DFT results

- SrCa3SnS5 (#1): r2SCAN conventional cell volume 245.9 Å³, number of atoms in the cell 10